Calculated properties

Formula, Space group, Theory, Result
ZnBe2Si3N6, C2, r2SCAN, unit-cell volume 430.1 Å³; number of atoms in the cell 48
hcp lead, "P63/mmc, No. 194", PET-OMat-S (machine-learned potential), conventional cell volume 64.88 Å³; number of atoms in the cell 2; volume per atom 32.44 Å³
Y4Sb3Bi, "P2/c, No. 13", r2SCAN, cell volume V (16 atoms) 485.6 Å³
barium copper silicide Ba2Cu5Si2, "C2/m, No. 12", r2SCAN, unit cell volume 386.5 Å³; number of formula units Z 2; volume per atom 21.47 Å³
Sr2CdAl7, P-4m2, OFR2, cell volume V 222.3 Å³; number of formula units Z 1
potassium tetrafluoroborate, "I-4, No. 82", PBE, cell volume 186.2 Å³; number of atoms in the cell 12
Tl2Ni2O7, Fd-3m, r2SCAN, unit cell volume (88 atoms) 937.2 Å³; volume per atom 10.65 Å³
hexagonal magnesium diboride, -, PBEsol, unit-cell volume (3 atoms) 28.45 Å³; volume per atom 9.482 Å³
KBa3CrTiRu2O12, Cmme, r2SCAN, unit cell volume 993.6 Å³; number of atoms in the cell 80; volume per atom 12.42 Å³
nickel cobalt manganese oxide NiCoMn2O6, "R3, No. 146", r²SCAN+U, volume of the conventional unit cell (hexagonal axes) 287.4 Å³; number of formula units Z 3; volume per atom 9.580 Å³
calcium iron rhodium phosphide CaFeRhP2, "I-4m2, No. 119", PBEsol, volume of the unit cell 146.0 Å³; number of atoms in the cell 10
Sc2HfPd, P4/mmm, MS2, volume of the unit cell 80.71 Å³; number of formula units Z 1; volume per atom 20.18 Å³
calcium silver iodide CaAgI3, "P-3m1, No. 164", r²SCAN+rVV10, volume of the conventional unit cell (Z = 2) 368.7 Å³
Fr3CsBr4I4, "Amm2, No. 38", PBEsol, cell volume 1155 Å³; number of formula units Z 2
niobium pentoxide, "Pmmn, No. 59", r2SCAN, unit cell volume 196.4 Å³; number of formula units Z 2; volume per atom 14.03 Å³
Pb5Te3SSe, "Cm, No. 8", PBEsol, volume of the conventional unit cell 614.0 Å³; number of formula units Z 2
ScZr2Ti3N6, C2/m, r2SCAN, unit-cell volume 255.1 Å³; number of atoms in the cell 24
Ta2MoS4Se2, "P3m1, No. 156", vdW-DF3-opt2, conventional cell volume 181.8 Å³; number of formula units Z 1; volume per atom 20.20 Å³
Zr7In intermetallic, "Fm-3m, No. 225", MS-B86bl, cell volume V (Z = 4) 733.1 Å³
Dy5Mg2 intermetallic, "I4/mmm, No. 139", r2SCAN, cell volume 409.6 Å³; number of formula units Z 2
AgCu2Ru5 intermetallic, "Cm, No. 8", PET-OMat-S (machine-learned potential), conventional cell volume 221.8 Å³; number of formula units Z 2
CsCuScF6, Imma, r2SCAN, volume of the conventional unit cell 596.2 Å³; number of atoms in the cell 36; volume per atom 16.56 Å³
KTl2Li3I3Br3, "Cm, No. 8", PBEsol, unit cell volume 716.3 Å³; number of atoms in the cell 24
CoNi3Be4, Im-3m, r2SCAN, unit cell volume (Z = 2) 137.3 Å³; volume per atom 8.580 Å³